{"formula": "GaHg3Sr", "sg": "I4mm, no. 107", "xc": "PBEsol", "volume of the unit cell (Z = 2) [Å³]": 245.8, "volume per atom [Å³]": 24.58}
{"formula": "PdNi3V8", "sg": "C2/m, no. 12", "xc": "SG4", "unit cell volume (24 atoms) [Å³]": 297.4, "volume per atom [Å³]": 12.39}
{"formula": "SnS", "sg": "Amm2, no. 38", "xc": "rev-vdW-DF2", "volume of the conventional unit cell [Å³]": 309.2, "number of formula units Z": 6, "volume per atom [Å³]": 25.77}
{"formula": "cinnabar HgTe", "xc": "PBEsol", "volume of the conventional unit cell (6 atoms) [Å³]": 179.8}
{"formula": "LiCeCu2P2", "sg": "P-3m1", "xc": "r2SCAN", "unit cell volume (6 atoms) [Å³]": 93.72}
{"formula": "CaHfSe3", "sg": "Amm2", "xc": "PET-MAD-S 1.6 (machine-learned potential)", "unit-cell volume [Å³]": 283.5, "number of atoms in the cell": 10, "volume per atom [Å³]": 28.35}
{"formula": "anticotunnite Li2O", "xc": "r2SCAN", "unit cell volume [Å³]": 91.01, "number of atoms in the cell": 12, "volume per atom [Å³]": 7.584}
{"formula": "ZnSc2SnN4", "sg": "Pm", "xc": "PBEsol", "conventional cell volume [Å³]": 110.4, "number of atoms in the cell": 8, "volume per atom [Å³]": 13.80}
{"formula": "Ir3YB2", "sg": "P6/mmm, no. 191", "xc": "BEEF-vdW", "unit cell volume [Å³]": 81.88, "number of atoms in the cell": 6}
{"formula": "GaAl2Fe3", "sg": "P-3m1, no. 164", "xc": "r2SCAN", "remark": "doubtful", "volume of the unit cell (Z = 1) [Å³]": 75.53}
{"formula": "Mn2PAs", "sg": "P-6m2, no. 187", "xc": "PBE", "volume of the conventional unit cell [Å³]": 57.59, "number of atoms in the cell": 4}
{"formula": "GaPdHf", "sg": "P-62m, no. 189", "xc": "HSE06", "volume of the unit cell (Z = 3) [Å³]": 154.5}
{"formula": "Pt3Si", "sg": "I4/mcm, no. 140", "xc": "HSE06", "unit cell volume [Å³]": 233.3, "number of formula units Z": 4}
{"formula": "Fe4YLa3O12", "sg": "Im-3m, no. 229", "xc": "PET-OMat-S (machine-learned potential)", "unit cell volume (40 atoms) [Å³]": 487.3, "volume per atom [Å³]": 12.18}
{"formula": "RuTi2O", "sg": "C2/m, no. 12", "xc": "r2SCAN", "unit cell volume (128 atoms) [Å³]": 1610, "volume per atom [Å³]": 12.58}
{"formula": "C8H7SbO2", "sg": "P2_1, no. 4", "xc": "rVV10", "cell volume (36 atoms) [Å³]": 418.9}